DFT results

We ran PET-OMat-S+D3(BJ) (machine-learned potential) on HT-clinoenstatite magnesium metasilicate and found that its conventional cell volume is 434.5 Å³ and its number of atoms in the cell is 40.

We ran PET-MAD-S 1.6+D3(BJ) (machine-learned potential) on AgAuBr2 (space group P3m1) and found that its conventional cell volume is 214.1 Å³, its number of formula units Z is 2 and its volume per atom is 26.77 Å³.

When Sr2HgAs2 (space group Cmc21) is calculated with DFT-PBEsol, the conventional cell volume is 557.6 Å³ and the number of formula units Z is 4.

When As1 Li2 Pd1 (space group #225) is calculated with DFT-r2SCAN, the conventional cell volume (16 atoms) is 217.6 Å³.

When NaSr3O3F (space group I-43m) is calculated with DFT-PBEsol, the conventional cell volume is 1039 Å³ and the number of formula units Z is 8.

When CdSnO3 (cadmium metastannate) (space group #62) is calculated with PBE+D3(BJ), the conventional cell volume is 253.2 Å³, the number of atoms in the cell is 20 and the volume per atom is 12.66 Å³.

We ran HSE06+D3(BJ) on Pt5 S3 Se5 Te2 (space group #156) (remark: doubtful: it relaxed to a cell whose proportions differ from the given one's by over 8%) and found that its conventional cell volume is 287.0 Å³ and its number of formula units Z is 1.

When CdHg3ZnSe5 (space group R3m) is calculated with DFT-r2SCAN, the conventional cell volume (hexagonal axes) is 840.0 Å³ and the number of formula units Z is 3.

We ran DFT-r2SCAN on Sc2RhPt (space group P4/mmm) and found that its conventional cell volume is 68.60 Å³, its number of formula units Z is 1 and its volume per atom is 17.15 Å³.

We ran r2SCAN+rVV10 on Sb1 Sc1 Te1 (space group #129) and found that its conventional cell volume is 151.5 Å³ and its number of atoms in the cell is 6.

We ran SevenNet-l3i5+D3(BJ) (machine-learned potential) on Ir1 La6 O12 (space group #148) and found that its conventional cell volume (hexagonal axes, 57 atoms) is 905.6 Å³.

We ran DFT-PBEsol on B20 cobalt monosilicide and found that its conventional cell volume is 84.21 Å³ and its number of atoms in the cell is 8.

When Ca1 Cs2 Se4 Th1 (space group #10) is calculated with PET-MAD-S 1.6+D3(BJ) (machine-learned potential), the conventional cell volume is 271.0 Å³ and the number of formula units Z is 1.

We ran AM05 on Pd1 Ti2 V3 (space group #166) and found that its conventional cell volume (hexagonal axes, 18 atoms) is 262.1 Å³ and its volume per atom is 14.56 Å³.

We ran rev-vdW-DF2 on LaPtGa3 (space group I4mm) and found that its conventional cell volume is 203.8 Å³ and its number of atoms in the cell is 10.

We ran PBEsol+D3 on Mg5 S4 Se1 (space group #160) and found that its conventional cell volume (hexagonal axes) is 695.9 Å³ and its number of atoms in the cell is 30.

We ran PET-OMat-S (machine-learned potential) on Ag5 Al1 (space group #65) and found that its conventional cell volume (12 atoms) is 208.1 Å³.

We ran DFT-r2SCAN on Ag1 Hf1 Zr1 (space group #129) and found that its conventional cell volume (6 atoms) is 125.3 Å³.

We ran DFT-PBE on Ge2 Hf2 Li1 Sc1 (space group #115) and found that its conventional cell volume (6 atoms) is 111.2 Å³.

We ran DFT (LDA) on PbAlGeH (space group P3m1) and found that its conventional cell volume (4 atoms) is 72.09 Å³ and its volume per atom is 18.02 Å³.

We ran DFT-r2SCAN on Bi1 Ca1 O6 Pu1 (space group #163) and found that its conventional cell volume is 273.8 Å³ and its number of formula units Z is 2.

When Co1 Mn1 Ti1 (space group #74) is calculated with SevenNet-0 (machine-learned potential), the conventional cell volume (12 atoms) is 148.1 Å³.

We ran r2SCAN+U on Hf1 Mn1 O3 (space group #33) and found that its conventional cell volume (20 atoms) is 235.0 Å³ and its volume per atom is 11.75 Å³.

When La6 P5 Se1 (space group #12) is calculated with r2SCAN+rVV10, the conventional cell volume is 664.8 Å³ and the number of atoms in the cell is 24.

We ran r2SCAN+rVV10 on K2NaCaBr5 (space group Cmc21) and found that its conventional cell volume (Z = 4) is 1151 Å³ and its volume per atom is 31.97 Å³.

When Cu1 Ga1 O4 Sc1 (space group #10) is calculated with DFT-r2SCAN, the conventional cell volume (14 atoms) is 155.5 Å³.

We ran rev-vdW-DF2 on Al3 Mo1 (space group #139) and found that its conventional cell volume (8 atoms) is 120.4 Å³.

We ran DFT-r2SCAN on Sc2ZrC2 (space group R-3m) and found that its conventional cell volume (hexagonal axes, Z = 3) is 244.0 Å³ and its volume per atom is 16.27 Å³.

When Al5 Ni1 Pt1 (space group #160) is calculated with PET-OMat-S (machine-learned potential), the conventional cell volume (hexagonal axes, 21 atoms) is 313.9 Å³ and the volume per atom is 14.95 Å³.

We ran DFT-r2SCAN on Cd5 S6 Zn1 (space group #156) and found that its conventional cell volume (12 atoms) is 292.6 Å³.

When Bi1 In1 Ni1 Pd3 (space group #156) is calculated with DFT-r2SCAN, the conventional cell volume (6 atoms) is 101.9 Å³ and the volume per atom is 16.98 Å³.

We ran DFT-PBEsol on Cu2 Pt1 (space group #139) and found that its conventional cell volume is 75.27 Å³ and its number of atoms in the cell is 6.